crystal & symmetry & theory & result \\
\hline
Sc2AlSe & #166 & SevenNet-l3i5 (machine-learned potential) & unit cell volume (hexagonal axes, Z = 3) 257.1 Å³ \\
nonacobalt octasulfide & #225 & DFT-LDA & unit cell volume 878.0 Å³; number of formula units Z 4 \\
Cu3Zn & #221 & MACE-MPA-0 (machine-learned potential) & unit cell volume 49.83 Å³; number of atoms in the cell 4 \\
LaTiTaO6 & #163 & HSE & unit cell volume (Z = 2) 242.4 Å³; volume per atom 13.47 Å³ \\